Calculations on Sc6FeBi2 (space group P-62m) with DFT-r2SCAN yield an energy above hull of 11 meV/atom, a cohesive energy of 4.17 eV/atom, a states at Fermi level of 0.66 per eV per atom, an unenhanced Sommerfeld coefficient of 13.95 mJ/(mol K²), a density of 5.94 g/cm³ and a formation energy with spin-orbit coupling of -0.437 eV/atom.